Compound & Space group & Theory & Remark & Result \\
\hline
LiBr(100)/hexagonal CdSe(10-10) & - & r2SCAN+rVV10 & - & ideal work of separation (W_sep) 0.317 J/m^2; minimum interfacial distance 2.53 angstrom; interface dipole -0.430 eV \\
Al3Co8Fe4P & No. 166 & DFT (r2SCAN) & - & heat of formation -0.38 eV/atom \\
Na3Cr4F12 & R-3 & r2SCAN+U & - & me* in the ab plane 3.6 m_e; conduction-band effective mass along c 3.8 m_e \\
largely disordered Zn3Nb–Al2O3 interface & - & r2SCAN with HSE06 band edges & a learned potential made the glass; doubtful & p-type Schottky barrier 4.608 eV \\